Simulation summary

According to PET-OMAD-S (machine-learned potential), Mo5W3 [C2] has a unit-cell volume of 247.7 Å³ and a number of atoms in the cell of 16.

According to r2SCAN, Al2NiPt [Fm-3m] has a unit-cell volume (Z = 4) of 210.2 Å³ and a volume per atom of 13.14 Å³.

According to vdW-DF-cx, PdSrH2 [R-3m] has a unit-cell volume (hexagonal axes) of 200.3 Å³, a number of formula units Z of 3 and a volume per atom of 16.69 Å³.

At the vdW-DF2 level, hcp Er shows a unit-cell volume (2 atoms) of 64.06 Å³.

According to PBE, MgCdZn2S4 [P3m1] has a unit-cell volume (8 atoms) of 178.6 Å³ and a volume per atom of 22.33 Å³.

At the PBE level, Ti2HfCN2 [I4mm] shows a unit-cell volume (12 atoms) of 127.5 Å³ and a volume per atom of 10.62 Å³.

According to r2SCAN+rVV10, RbSiF5 [P21/c] has a unit-cell volume of 381.4 Å³ and a number of formula units Z of 4.

According to r2SCAN+rVV10, VTa5C6 [P-3m1] has a unit-cell volume of 128.6 Å³ and a number of formula units Z of 1.

At the PBEsol level, Ni shows a unit-cell volume of 41.44 Å³, a number of atoms in the cell of 4 and a volume per atom of 10.36 Å³.

At the MACE-MPA-0 (machine-learned potential) level, Al3Ru2 [I4/mmm] shows a unit-cell volume (Z = 2) of 137.8 Å³.

According to PBEsol, Pb7S5Se2 [C2/m] has a unit-cell volume (28 atoms) of 740.8 Å³.

At the HSE06 level, Pt3CoFe4 [P4/mmm] shows a unit-cell volume of 109.4 Å³, a number of atoms in the cell of 8 and a volume per atom of 13.68 Å³.

According to PBEsol, NiPd2Sn2Co3 [P-4m2] has a unit-cell volume (8 atoms) of 108.3 Å³ and a volume per atom of 13.54 Å³.

At the PBEsol level, RhPdAu7 [Imm2] shows a unit-cell volume (18 atoms) of 293.1 Å³.

At the r2SCAN level, TiScB4 [Pmmm] shows a unit-cell volume of 55.44 Å³ and a number of formula units Z of 1.

At the r2SCAN+rVV10 level, Cs4BaI6 [C2/m] shows a unit-cell volume of 1284 Å³ and a number of formula units Z of 2.

At the HSEsol level, NaB3O5 [P21/c] shows a unit-cell volume (108 atoms) of 1186 Å³.

According to r2SCAN, PbKCs2F6 [Fm-3m] has a unit-cell volume (Z = 4) of 864.8 Å³ and a volume per atom of 21.62 Å³.

At the PBEsol level, NiCaSi2 [Cmmm] shows a unit-cell volume of 262.4 Å³ and a number of formula units Z of 4.

At the r2SCAN level, Co5Ga [C2/m] shows a unit-cell volume of 135.5 Å³ and a number of atoms in the cell of 12.

According to PBEsol, Cu2ZnSnS4 [P-42c] has a unit-cell volume of 310.6 Å³, a number of atoms in the cell of 16 and a volume per atom of 19.41 Å³.

According to r2SCAN, Ti2LaLiO6 [R3] has a unit-cell volume (hexagonal axes) of 342.0 Å³ and a number of formula units Z of 3.

At the PBEsol level, Mg2HgS2Se [R3m] shows a unit-cell volume (hexagonal axes, 18 atoms) of 442.5 Å³ and a volume per atom of 24.58 Å³.

According to r2SCAN, defect chalcopyrite Ga2CdTe4 has a unit-cell volume (14 atoms) of 459.5 Å³ and a volume per atom of 32.82 Å³.

According to PET-OMat-S (machine-learned potential), Zn2Ag4Ca [I4/mmm] has a unit-cell volume of 266.3 Å³ and a number of atoms in the cell of 14.

At the r2SCAN level, Ag3O2 [Immm] shows a unit-cell volume (Z = 2) of 142.0 Å³ and a volume per atom of 14.20 Å³.

At the PBE level, PdCuSr2O4 [I-42m] shows a unit-cell volume of 226.1 Å³ and a number of formula units Z of 2.

According to r2SCAN, Cu3Ba7H17 [P63mc] has a unit-cell volume of 895.3 Å³ and a number of atoms in the cell of 54.

At the LAK level, TiHfLaKO6 [F-43m] shows a unit-cell volume (40 atoms) of 521.9 Å³ and a volume per atom of 13.05 Å³.

According to PET-OMat-S (machine-learned potential), Ga5NP3As [Imm2] has a unit-cell volume (20 atoms) of 385.6 Å³ and a volume per atom of 19.28 Å³.

At the EAM (force field) level, Al6PtNi [P-6m2] shows a unit-cell volume of 134.9 Å³, a number of formula units Z of 1 and a volume per atom of 16.86 Å³.

According to PET-OMAD-S (machine-learned potential), Ta3TiVC5 [I4mm] has a unit-cell volume of 207.6 Å³ and a number of formula units Z of 2.